| formula | space group | method | calculated energy band gap [eV] |
|---|---|---|---|
| YZn3P3 | P63/mmc | HSE06 hybrid DFT | 0.89 |
| Mg4Hg3F12 | R3 | HSE06 hybrid DFT | 4.16 |